Simulation summary

Compound & Symmetry & Functional & Remark & Result \\
\hline
Ti3Co4 & I4/mmm & GAM & another spin order may be lower & magnetic moment per formula unit 5.35 μB \\
Au2Cd & Immm & DFT (r2SCAN) & - & net magnetic moment 0.00 μB per formula unit \\
Ni2Be & Pnma & DFT (r2SCAN) & the magnetic order is undecided & total spin moment per formula unit 0.22 μB \\
La$_3$MoAs$_5$ & P1, #1 & r2SCAN+rVV10 & - & magnetic moment 0.00 μB/formula unit \\
HfMo$_2$O$_8$ & C2/m, #12 & optB86b-vdW & - & net magnetic moment 0.00 μB/formula unit \\
magnetite (Fe$_3$O$_4$) & - & PBE+U & - & total spin moment per formula unit 4.00 μB \\
Ti$_2$I$_3$Br$_3$ & P$\bar{6}$2m, #189 & r2SCAN+U+rVV10 & - & magnetic moment 0.00 μB/formula unit \\
Li$_3$MgCd$_2$P$_3$ & P3m1, #156 & DFT (r2SCAN) & - & total spin moment 0.00 μB/formula unit \\
Pa$_5$U$_2$N$_{12}$ & P$\bar{1}$, #2 & DFT (PBE) & - & net magnetic moment 1.00 μB/formula unit \\
La$_2$TiFeO$_6$ & P4/mmm, #123 & revPBE & another spin order may be lower & net moment 3.33 μB/formula unit \\
NaLiCuF$_6$ & P$\bar{3}$1c, #163 & BLYP & another spin order may be lower & total magnetic moment 1.00 μB/formula unit \\
InSbTe$_2$ & R$\bar{3}$m, #166 & DFT (PBE) & - & magnetic moment 0.00 μB per formula unit \\
AgNiFeSnO$_5$ & Cmc2$_1$, #36 & r2SCAN+U & - & magnetic moment 0.00 μB/formula unit \\
CoSc$_3$N & Pm$\bar{3}$m, #221 & DFT (r2SCAN) & doubtful; another spin order may be lower & total magnetic moment 0.62 μB/formula unit \\
Mg$_2$Fe$_3$GeSi$_2$N$_8$ & P$\bar{4}$, #81 & DFT (r2SCAN) & the magnetic order is undecided & net magnetic moment 4.0 μB/formula unit \\
Ca$_2$PdV$_2$O$_8$ & C2/m, #12 & r2SCAN+rVV10 & - & net magnetic moment per f.u. 0.00 μB \\
Sc3Sb2Se & P-3m1 & DFT (r2SCAN) & - & net moment 0.00 μB/formula unit \\
PdH$_6$C$_4$O$_4$ & P2$_1$/m, #11 & r2SCAN+rVV10 & - & total magnetic moment 0.00 μB per formula unit \\
Sn$_7$CuO$_8$ & Cm, #8 & LDA+U & another spin order may be lower & total spin moment per formula unit 0.98 μB \\
MnV$_3$Cl$_8$ & P$\bar{3}$m1, #164 & r2SCAN+U+rVV10 & - & total spin moment 0.00 μB per formula unit \\
Li$_3$PH(BH$_4$) & Cm, #8 & r2SCAN+rVV10 & - & total spin moment per formula unit 0.00 μB \\
Ba3WO6 & P-1 & r2SCAN+U & - & net magnetic moment 0.00 μB per formula unit \\
SrAl2S4 & I-4 & r2SCAN+rVV10 & - & net moment per formula unit 0.00 μB \\
BaCu & P63/mmc & vdW-DF3-opt2 & - & net magnetic moment 0.00 μB per formula unit \\
CdMnSSe & R3m, #160 & DFT (PBE) & not the ground state & total magnetic moment per formula unit 4.99 μB \\
CoZrCl$_7$ & C2/m, #12 & r2SCAN+rVV10 & - & net magnetic moment per f.u. 0.00 μB \\
TiMoF$_6$ & P2$_1$/c, #14 & r2SCAN+U & the magnetic order is undecided & total magnetic moment per formula unit 4.0 μB \\
MnNiZn & Imm2, #44 & DFT (r2SCAN) & - & total spin moment 4.33 μB per formula unit \\
BaHB$_2$O$_4$(OH) & P1, #1 & DFT (r2SCAN) & - & total spin moment per formula unit 0.00 μB \\
elpasolite Rb$_2$KScF$_6$ & Fm$\bar{3}$m, #225 & DFT (PBE) & - & net magnetic moment 0.00 μB/formula unit \\
VFe$_5$Ga$_2$ & I4$_1$/amd, #141 & DFT (PBE) & - & total magnetic moment 3.33 μB/formula unit \\
Na$_7$LiGe$_4$O$_{12}$ & P2/m, #10 & DFT (r2SCAN) & - & magnetic moment per formula unit 0.00 μB \\